Simulation summary

| crystal | symmetry | functional | result |
|---|---|---|---|
| InGaP<sub>2</sub> | P3m1 | GFN1-xTB (tight binding) | volume of the conventional unit cell 96.46 Å³; number of formula units Z 1; volume per atom 24.11 Å³ |
| LaTa<sub>6</sub>Sn<sub>6</sub> | P6/mmm | DFT-r2SCAN | volume of the conventional unit cell (13 atoms) 279.2 Å³ |
| Ba3SnO5 | I4/mcm | rigid-ion Morse (force field) | volume of the conventional unit cell 672.9 Å³; number of formula units Z 4 |
| Hf2Fe2IrRhAlIn | I212121 | DFT-r2SCAN | volume of the conventional unit cell (32 atoms) 484.3 Å³; volume per atom 15.14 Å³ |
| CuGaC<sub>4</sub>PN<sub>3</sub> | R3m | DFT-r2SCAN | volume of the conventional unit cell (hexagonal axes) 647.5 Å³; number of atoms in the cell 30 |
| MgAgCl<sub>3</sub> | P-31m | DFT-PBEsol | volume of the conventional unit cell (10 atoms) 224.2 Å³; volume per atom 22.42 Å³ |
| Sb<sub>2</sub>Po | P-3m1 | r²SCAN+rVV10 | volume of the conventional unit cell 297.4 Å³; number of formula units Z 3; volume per atom 33.04 Å³ |
| HfZrGe2O8 | P422 | DFT-PBEsol | volume of the conventional unit cell 121.9 Å³; number of formula units Z 1 |